crystal, space group, theory, result
Ba3SrCa2W2O12, P1, r2SCAN, ⟨V_Bader⟩(Ba) 22.7 Å^3; ⟨V_Bader⟩(Sr) 17.5 Å^3; ⟨V_Bader⟩(Ca) 10.9 Å^3; ⟨V_Bader⟩(W) 8.5 Å^3; ⟨V_Bader⟩(O) 14.0 Å^3
Na2LaPuO6, P21/c, r²SCAN+U, ⟨V_Bader⟩(Na) 8.6 Å^3; ⟨V_Bader⟩(La) 19.1 Å^3; ⟨V_Bader⟩(Pu) 13.0 Å^3; ⟨V_Bader⟩(O) 15.8 Å^3
Cu2Ti3Nb(PO4)6, R3, r²SCAN+U, ⟨V_Bader⟩(Cu) 13.8 Å^3; ⟨V_Bader⟩(Ti) 7.1 Å^3; ⟨V_Bader⟩(Nb) 9.0 Å^3; ⟨V_Bader⟩(P) 2.8 Å^3; ⟨V_Bader⟩(O) 15.5 Å^3
RePO3Cl6, P21/c, r²SCAN+rVV10, ⟨V_Bader⟩(Re) 10.4 Å^3; ⟨V_Bader⟩(P) 4.9 Å^3; ⟨V_Bader⟩(O) 16.3 Å^3; ⟨V_Bader⟩(Cl) 30.4 Å^3
BaAg, Cmcm, r2SCAN, ⟨V_Bader⟩(Ba) 34.1 Å^3; ⟨V_Bader⟩(Ag) 38.8 Å^3
Sc2CoNi3Si4, P-4m2, r2SCAN, ⟨V_Bader⟩(Sc) 10.7 Å^3; ⟨V_Bader⟩(Co) 13.7 Å^3; ⟨V_Bader⟩(Ni) 15.0 Å^3; ⟨V_Bader⟩(Si) 13.9 Å^3
C12H4Br4O2, P21/c, r²SCAN+rVV10, ⟨V_Bader⟩(C) 10.0 Å^3; ⟨V_Bader⟩(H) 4.9 Å^3; ⟨V_Bader⟩(O) 17.7 Å^3; ⟨V_Bader⟩(Br) 34.1 Å^3
C10H10BCl3CuF4N2S2, P-1, r²SCAN+rVV10, ⟨V_Bader⟩(Cl) 28.7 Å^3; ⟨V_Bader⟩(F) 16.1 Å^3
Sc2Mg2Ag2CdTl, P-4m2, r2SCAN, ⟨V_Bader⟩(Sc) 12.5 Å^3; ⟨V_Bader⟩(Mg) 6.6 Å^3; ⟨V_Bader⟩(Ag) 29.2 Å^3; ⟨V_Bader⟩(Cd) 31.0 Å^3; ⟨V_Bader⟩(Tl) 33.8 Å^3
Cs3AgCa2Cl9, P-3m1, r²SCAN+rVV10, ⟨V_Bader⟩(Cs) 38.0 Å^3; ⟨V_Bader⟩(Ag) 16.0 Å^3; ⟨V_Bader⟩(Ca) 12.6 Å^3; ⟨V_Bader⟩(Cl) 32.2 Å^3
La12Ni6Au, Im-3, r2SCAN, ⟨V_Bader⟩(La) 27.9 Å^3; ⟨V_Bader⟩(Ni) 22.3 Å^3; ⟨V_Bader⟩(Au) 41.5 Å^3
RbKUS4, Cmcm, r²SCAN+rVV10, ⟨V_Bader⟩(Rb) 28.6 Å^3; ⟨V_Bader⟩(K) 23.3 Å^3; ⟨V_Bader⟩(U) 17.1 Å^3; ⟨V_Bader⟩(S) 34.6 Å^3
RbHgPdCl5, C2/c, r²SCAN+rVV10, ⟨V_Bader⟩(Rb) 27.6 Å^3; ⟨V_Bader⟩(Hg) 24.9 Å^3; ⟨V_Bader⟩(Pd) 17.6 Å^3; ⟨V_Bader⟩(Cl) 30.5 Å^3
Zr3Fe8Ge, R3m, r2SCAN, ⟨V_Bader⟩(Zr) 14.1 Å^3; ⟨V_Bader⟩(Fe) 14.0 Å^3; ⟨V_Bader⟩(Ge) 18.7 Å^3
Rb2LiInP2, Ibam, r²SCAN+rVV10, ⟨V_Bader⟩(Rb) 29.1 Å^3; ⟨V_Bader⟩(Li) 4.0 Å^3; ⟨V_Bader⟩(In) 19.9 Å^3; ⟨V_Bader⟩(P) 38.8 Å^3
Rb4Mo5O15(SeO3)2·2H2O, C2, r2SCAN, ⟨V_Bader⟩(Rb) 27.0 Å^3; ⟨V_Bader⟩(Mo) 9.4 Å^3; ⟨V_Bader⟩(H) 2.1 Å^3; ⟨V_Bader⟩(Se) 14.8 Å^3; ⟨V_Bader⟩(O) 16.7 Å^3
Rb3Na2HgF9, P-3m1, r2SCAN, ⟨V_Bader⟩(Rb) 25.6 Å^3; ⟨V_Bader⟩(Na) 7.6 Å^3; ⟨V_Bader⟩(Hg) 14.1 Å^3; ⟨V_Bader⟩(F) 16.3 Å^3
MnCo, Pm-3m, r2SCAN, ⟨V_Bader⟩(Mn) 10.5 Å^3; ⟨V_Bader⟩(Co) 12.4 Å^3
Ba2PbTeO6, C2/m, r2SCAN, ⟨V_Bader⟩(Ba) 24.0 Å^3; ⟨V_Bader⟩(Pb) 19.3 Å^3; ⟨V_Bader⟩(Te) 8.6 Å^3; ⟨V_Bader⟩(O) 14.4 Å^3
SrCdMn2Cl8, P2/m, r²SCAN+U+rVV10, ⟨V_Bader⟩(Sr) 18.1 Å^3; ⟨V_Bader⟩(Cd) 16.0 Å^3; ⟨V_Bader⟩(Mn) 11.7 Å^3; ⟨V_Bader⟩(Cl) 30.1 Å^3
Ca3PdPt8, R-3m, r2SCAN, ⟨V_Bader⟩(Ca) 13.0 Å^3; ⟨V_Bader⟩(Pd) 18.7 Å^3; ⟨V_Bader⟩(Pt) 20.3 Å^3
Pd4GeSi3, Pm, r2SCAN, ⟨V_Bader⟩(Pd) 16.9 Å^3; ⟨V_Bader⟩(Ge) 14.7 Å^3; ⟨V_Bader⟩(Si) 12.9 Å^3
NbRuAu, Cmcm, r2SCAN, ⟨V_Bader⟩(Nb) 13.3 Å^3; ⟨V_Bader⟩(Ru) 17.2 Å^3; ⟨V_Bader⟩(Au) 18.4 Å^3
BaRuO4F, P-1, r2SCAN, ⟨V_Bader⟩(Ba) 24.4 Å^3; ⟨V_Bader⟩(Ru) 11.7 Å^3; ⟨V_Bader⟩(O) 16.3 Å^3; ⟨V_Bader⟩(F) 14.7 Å^3